Computed values

## Be2MnRh [Fm-3m]
r2SCAN results
calculated density: 6.92 g/cm3
energy relative to competing phases: 4 meV/atom
cohesive energy E_c: 4.56 eV per atom
DOS at the Fermi level: 0.25 per eV per atom

## anti-K2NiF4-type Ca4OSb2, F(O) defect
DD-RSH-CAM results
(+/0) level relative to the valence band maximum: 1.73 eV
(+/0) level's depth below the conduction band minimum: 0.00 eV

## pyrite-type MgSe2 [Pa-3], Sb on Se's site, in the growth that favours it most
r2SCAN with HSE06 band edges results
midgap formation energy: 2.55 eV

## ScGa3O6 [P-1]
HSE06 results
calculated E_g^dir: 4.51 eV
calculated band gap in the presence of spin-orbit coupling: 4.51 eV
calculated density: 5.21 g/cm3
energy relative to competing phases: 20 meV/atom

## BCoLa [P4/nmm]
r2SCAN+rVV10 results
PDOS(E_F) of lanthanum 5d orbitals per eV per atom of La: 0.84
PDOS(E_F) of lanthanum 4f orbitals per eV per atom of La: 0.077
PDOS(E_F) of cobalt 3d orbitals per eV per atom of Co: 0.34
PDOS(E_F) of boron 2p orbitals per eV per atom of B: 0.14

## AuGa2 [Fm-3m]
r2SCAN results
bulk elastic modulus: 88 GPa

## O8SnTe3 [Ia-3], Sb(Sn) defect
r2SCAN with HSE06 band edges results
emission bandwidth at 300 K for hole capture by a center of charge -1: 0.68 eV

## N2NbY [P6_3/mmc], (0001) plane strained biaxially by +4.5%
PBEsol results
lowest q = 0 optical phonon frequency ν_opt (minus sign if imaginary): 108.0 1/cm

## RbS4SrV [P2_1/m]
r2SCAN+rVV10 results
Pugh's ratio B/G: 2.43
longitudinal speed of sound: 3.24 km/s
transverse elastic wave velocity v_t: 1.67 km/s
average sound velocity: 1.87 km/s
Debye characteristic temperature: 185 K
minimum phonon thermal conductivity: 0.41 W/m-K

## AgAuCs2Te2 [P-6m2], uniaxial strain ε = +0.5% along [0001]
BEEF-vdW results
lowest q = 0 optical phonon frequency ν_opt (minus sign if imaginary): 27.63 1/cm

## Pb2B2O5 [P1]
r2SCAN shifted to the HSE06 gap results
refractive index at 589 nm in a direction 25° from the a axis: 2.07
n(589 nm) at 27° from c: 2.10
589 nm refractive index along an indicatrix axis inclined at 50° to b: 2.12

## NiSi2 on Si(111), with segregated H
r2SCAN results
interfacial energy: 0.48 J m-2

## AuCaLaTe3 [P2_1/m]
r2SCAN+rVV10 results
elastic modulus c46: 2.6 GPa

## Cu3Ru4O12 [Im-3], double counting: fixed, bands: pbesol, kelvin: 600
PBEsol+DMFT at 600 K with a fixed double counting, paramagnetic results
E_g (DMFT, paramagnetic): 0.0 eV
DMFT mass enhancement: 1.75
DMFT-calculated electronic heat capacity coefficient per f.u.: 63.2 mJ/(mol K²)
largest long-lived local moment along one axis in paramagnetic DMFT: 0.79 Bohr magnetons
largest equal-time local moment along one axis in DMFT: 1.77 Bohr magnetons

## Ag2Sc2TiS6 [P-31m], holes
r2SCAN + spin-orbit coupling results
remark: The undoped crystal's own electrons and holes change the coefficient by 10 μV/K or more up to 10¹⁸ per cm³ at 600 K and up to 10¹⁹ at 900 K, and the second set's often at heavier doping and lower temperature too. Those values hang on the gap, and on giving electrons and holes the same relaxation time. r2SCAN usually makes a gap too narrow. HSE06 gives these bands a gap of 1.23 eV
S (900 K, doping 1e+18 cm⁻³): 280 μV K⁻¹
S (900 K, doping 1e+19 cm⁻³): 439 μV K⁻¹
S (900 K, doping 1e+20 cm⁻³): 325 μV K⁻¹
S (900 K, doping 1e+21 cm⁻³): 140 μV K⁻¹

## Ca2Ga3Pd [P6_3/mmc]
r2SCAN results
average Bader charge of Ca: 1.32 e
average Bader charge of Pd: -1.14 e
average Bader charge of Ga: -0.50 e